Compound	Space group	Case	Method	Remark	Calculated band gap [eV]	observed
Tb<sub>2</sub>PbTe<sub>4</sub>	No. 10	-	HSE	4f levels left out	1.6	Tb2PbTe4 (phase not stated): band gap 0.49 eV
TeS<sub>7</sub>	No. 4	-	r2SCAN+rVV10	-	1.9	-
GaAlSSe<sub>2</sub>	No. 1	-	vdW-DF-cx	-	2.1	-
ordered Hf<sub>0.25</sub>Ti<sub>0.75</sub>N	No. 221	-	r²SCAN	-	0.0	-
InAu<sub>6</sub>O<sub>8</sub>Cl	No. 225	-	HSE	-	0.0	-
Au<sub>2</sub>Cs<sub>4</sub>AsP	No. 38	-	TM	-	0.7	-
C22H12S2	P21	at 6 GPa	HSE06+D3(BJ)	-	1.6	-
PtPd<sub>2</sub>Ni<sub>2</sub>Fe<sub>2</sub>	No. 12	-	HSE	-	0.0	-